DFT results

CsNiHfS3 in Cmcm | DFT-r2SCAN | energy above hull: 12 meV/atom | cohesive energy: 4.87 eV/atom | density: 5.50 g/cm³
NaLa₂TaO₆ in P2₁/c, No. 14 | DFT-r2SCAN | energy above hull: 0.0 meV/atom | cohesive energy: 6.75 eV/atom | density: 6.91 g/cm³ | formation energy with spin-orbit coupling: -3.351 eV/atom
C₁₀H₂₆IKN₂O₆ in P1̄, No. 2 | r2SCAN+rVV10 | energy above hull: 115 meV/atom | cohesive energy: 4.13 eV/atom | density: 1.75 g/cm³ | formation energy with spin-orbit coupling: -0.497 eV/atom
Sc₂Br₃ in C2/m, No. 12 | r2SCAN+rVV10 | energy above hull: 0.0 meV/atom | cohesive energy: 4.20 eV/atom | density: 3.94 g/cm³